| compound | space group | case | method | remark | result |
|---|---|---|---|---|---|
| CaAlNi4 | F-43m | - | r2SCAN meta-GGA | - | atomic volume 13.4 Å³ per atom |
| rhombohedral KRhF6 | R-3 | - | r2SCAN meta-GGA | - | mean Bader charge on potassium atoms 0.93 e; mean Bader charge on rhodium atoms 2.28 e; mean Bader charge on fluorine atoms -0.54 e |
| tetragonal La2RhBi4 | P-4m2 | - | r2SCAN+rVV10 | - | density of states at the Fermi level with spin-orbit coupling 0.76 per eV per atom |
| Yb(SeO3)F | P21/c | - | r2SCAN meta-GGA | - | effective electron mass in the a direction 28 m0 |
| monoclinic Ac2O(CN2)2 | C2/c | - | r2SCAN meta-GGA | - | E_above_hull 0.0 meV atom⁻¹; cohesive energy (E_coh) 6.40 eV atom⁻¹; volumetric mass density 6.65 g cm⁻³; formation enthalpy with spin-orbit coupling -1.473 eV atom⁻¹ |
| monoclinic Li3SbO4 | P2/c | conduction electrons | r2SCAN + spin-orbit coupling | - | Seebeck coefficient S at T = 900 K and doping concentration 1e+18 cm⁻³ -571 uV/K; Seebeck coefficient S at T = 900 K and doping concentration 1e+19 cm⁻³ -374 uV/K; Seebeck coefficient S at T = 900 K and doping concentration 1e+20 cm⁻³ -187 uV/K; Seebeck coefficient S at T = 900 K and doping concentration 1e+21 cm⁻³ -58 uV/K |
| orthorhombic RbPO2F2 | Pnma | free holes | HSE06 + spin-orbit coupling | The holes are so heavy that they may hop rather than move in bands, which the calculation assumes | highest power factor normalised by the relaxation time at room temperature 5.5 ×10¹⁰ W/(m K² s); highest power factor normalised by the relaxation time at 600 K 4.2 ×10¹⁰ W/(m K² s); highest power factor normalised by the relaxation time at 900 K 3.3 ×10¹⁰ W/(m K² s) |
| orthorhombic Fe2Ni | Immm | - | r2SCAN meta-GGA | - | volume-normalized absorption cross section of a small nanosphere in water (400–700 nm) 15 μm²/μm³; volume-normalized absorption cross section of a small nanosphere in water (700–1350 nm) 5.7 μm²/μm³ |